Calculated properties

At the r²SCAN level, monoclinic CuHf2Si3 (space group P21/m, no. 11) shows a volume of the unit cell (Z = 2) of 181.4 Å³.

At the GGA-PBEsol level, rhombohedral LuLaCO (space group R3m, no. 160) shows a cell volume (hexagonal axes, 12 atoms) of 192.3 Å³.

According to vdW-DF3-opt1, orthorhombic Co2NiSi2 (space group Pmma, no. 51) has a conventional cell volume of 113.3 Å³ and a number of formula units Z of 2.

According to revTPSS, tetragonal LaOBr (space group P4/nmm, no. 129) has a conventional cell volume (6 atoms) of 128.0 Å³.

At the PBE+D3(BJ) level, rock-salt InP (space group Fm-3m) shows a volume of the conventional unit cell (Z = 4) of 162.9 Å³.

At the PET-OMat-S (machine-learned potential) level, trigonal Al6NiCo2 (space group P-3m1, no. 164) shows a unit cell volume of 136.3 Å³ and a number of atoms in the cell of 9.

According to GGA-PBEsol, MgTiRhGa (space group F-43m) has a unit cell volume (Z = 4) of 235.3 Å³.

According to GGA-PBEsol, trigonal NbSiC2 (space group P3m1, no. 156) has a unit-cell volume of 48.65 Å³, a number of atoms in the cell of 4 and a volume per atom of 12.16 Å³.

At the r²SCAN+U level, CuCrO4 (space group Cmcm) shows a conventional cell volume of 282.0 Å³ and a number of formula units Z of 4.

At the PET-MAD-S 1.6 (machine-learned potential) level, monoclinic InPd2F8 (space group C2/m, no. 12) shows a volume of the conventional unit cell (Z = 2) of 299.8 Å³ and a volume per atom of 13.63 Å³.

According to rigid-ion Morse (force field), zircon (ZrSiO4) has a unit cell volume of 262.0 Å³ and a number of formula units Z of 4.

At the r²SCAN level, tetragonal Pd9RhTi2 (space group P4/mmm, no. 123) shows a unit cell volume of 177.2 Å³, a number of formula units Z of 1 and a volume per atom of 14.77 Å³.

According to rVV10, NaBH4 (space group P42/nmc) has a volume of the unit cell of 106.3 Å³ and a number of atoms in the cell of 12.

At the HSE06+D3(BJ) level, NbMoS4 (space group Amm2) shows a volume of the unit cell of 208.8 Å³, a number of atoms in the cell of 12 and a volume per atom of 17.40 Å³.

At the GGA-PBEsol level, hexagonal Cr4GeC2As (space group P-6m2, no. 187) shows a unit-cell volume (8 atoms) of 86.95 Å³.

According to LDA, trigonal Mg2Cd2SSe3 (space group P3m1, no. 156) has a volume of the unit cell of 202.7 Å³, a number of atoms in the cell of 8 and a volume per atom of 25.34 Å³.

At the r²SCAN+rVV10 level, tetragonal ZnCuRbS2 (space group I-4m2, no. 119) shows a volume of the conventional unit cell of 204.9 Å³ and a number of formula units Z of 2.

According to vdW-DF, cubic PbNiFe2 (space group F-43m, no. 216) has a volume of the unit cell of 251.6 Å³, a number of atoms in the cell of 16 and a volume per atom of 15.72 Å³.

According to GGA-PBEsol, orthorhombic ordered Cs0.75Rb0.25I (space group Cmmm, no. 65) has a unit cell volume (16 atoms) of 862.9 Å³.

According to r²SCAN, cubic SnZnPt (space group F-43m, no. 216) has a unit-cell volume (12 atoms) of 234.2 Å³.

According to HSE, Ba3Ge2O7 (space group C2) has a volume of the conventional unit cell of 408.0 Å³, a number of atoms in the cell of 24 and a volume per atom of 17.00 Å³.

At the HSE level, cubic Ti4CaSr3O12 (space group Im-3m, no. 229) shows a unit cell volume (40 atoms) of 468.0 Å³.

At the r²SCAN level, orthorhombic Ru2SrB2 (space group Fddd, no. 70) shows a unit cell volume (40 atoms) of 606.8 Å³.

According to r²SCAN, Nb4SiC3 MAX phase has a unit cell volume (Z = 2) of 201.3 Å³.